Computed values

trigonal FePtNi (space group #156) / DFT-PBEsol / cell volume V (Z = 1) 37.71 Å³
monoclinic SnSi$_4$C (space group #8) / DFT-HSE06 / unit cell volume 223.8 Å³ / number of formula units Z 2
chalcopyrite InGaP$_2$ / GFN1-xTB (tight binding) / unit-cell volume 384.9 Å³ / number of formula units Z 4
monoclinic calcium tellurite (space group #14) / DFT-PBEsol / unit cell volume 300.4 Å³ / number of formula units Z 4
trigonal ReSSe (space group #164) / vdW-DF-cx / unit cell volume (6 atoms) 110.4 Å³
Fe4Co3Ir (space group P4/mmm) / DFT-r2SCAN / volume of the conventional unit cell 96.48 Å³ / number of atoms in the cell 8 / volume per atom 12.06 Å³
RaSr4O5 (space group C2/m) / DFT-r2SCAN / cell volume V 369.9 Å³ / number of formula units Z 2
LaPt2Sn2 (space group P4/nmm) / DFT-r2SCAN / cell volume V 227.5 Å³ / number of atoms in the cell 10 / volume per atom 22.75 Å³
hexagonal CdC$_6$ (space group #191) / DFT-PBE / cell volume V (7 atoms) 132.1 Å³ / volume per atom 18.87 Å³
cubic Al$_3$BP$_4$ (space group #215) / DFT (LDA) / volume of the unit cell (Z = 1) 141.1 Å³
monoclinic SrLaMnTaO$_6$ (space group #7) / r2SCAN+U / conventional cell volume (20 atoms) 265.4 Å³
γ-germanium(IV) nitride (space group #227) / DFT-r2SCAN / unit cell volume 561.9 Å³ / number of atoms in the cell 56
body-centered cubic lithium metal / DFT-PBE / volume of the conventional unit cell (2 atoms) 40.62 Å³
Cu4Sn7S16 (space group R3m) / r2SCAN+rVV10 / unit cell volume (hexagonal axes) 1682 Å³ / number of formula units Z 3
KZn8GaAl10S24 (space group P1) / DFT-HSE06 / unit cell volume 959.2 Å³ / number of formula units Z 1
cubic TaNb (space group #227) / rev-vdW-DF2 / volume of the conventional unit cell 287.9 Å³ / number of atoms in the cell 16 / volume per atom 18.00 Å³
tetragonal Sn$_2$CdZnSe$_4$ (space group #121) / PET-OMat-S (machine-learned potential) / cell volume V 519.2 Å³ / number of atoms in the cell 16 / volume per atom 32.45 Å³
EuSiB2O6 (space group P1) / DFT-r2SCAN / volume of the unit cell 102.6 Å³ / number of atoms in the cell 10
orthorhombic lithium tetrahydridogallate (space group #63) / r2SCAN+rVV10 / cell volume 260.2 Å³ / number of atoms in the cell 24
NiPO4 (space group Pna21) / r2SCAN+U / unit cell volume (24 atoms) 337.2 Å³ / volume per atom 14.05 Å³
InGa6Sn (space group Amm2) / DFT-r2SCAN / volume of the conventional unit cell (Z = 2) 330.4 Å³
Sr2ZnO3 (space group P-3m1) / PBEsol+D3(BJ) / unit cell volume (6 atoms) 82.66 Å³
monoclinic Ca$_2$LaTaO$_6$ (space group #12) / DFT-HSE06 / cell volume (Z = 2) 285.3 Å³
Sr2TmSbO6 (space group P21/c) / DFT-r2SCAN / cell volume V 275.2 Å³ / number of formula units Z 2 / volume per atom 13.76 Å³
Zr3SiO8 (space group P2/m) / PET-OMat-S+D3(BJ) (machine-learned potential) / unit cell volume (Z = 1) 139.7 Å³
orthorhombic CuPdPt$_2$O$_6$ (space group #65) / DFT-r2SCAN / cell volume (20 atoms) 222.0 Å³
Cd3ZnSeTe3 (space group P3m1) / PET-OMat-S (machine-learned potential) / unit cell volume 263.9 Å³ / number of formula units Z 1
orthorhombic SrGa$_2$GeN$_4$ (space group #36) / DFT-r2SCAN / conventional cell volume 416.3 Å³ / number of formula units Z 4
rhombohedral Sc$_2$Au$_3$In$_2$ (space group #166) / r2SCAN+SOC / unit cell volume (hexagonal axes, Z = 3) 442.6 Å³ / volume per atom 21.07 Å³
hexagonal ErGaO$_3$ / r2SCANh / unit cell volume 357.0 Å³ / number of atoms in the cell 30
rhombohedral InGa$_3$P$_3$As (space group #160) / r2SCAN+SOC / unit cell volume (hexagonal axes) 532.2 Å³ / number of formula units Z 3
orthorhombic Ge$_2$STe (space group #26) / DFT (LDA) / unit-cell volume 183.6 Å³ / number of atoms in the cell 8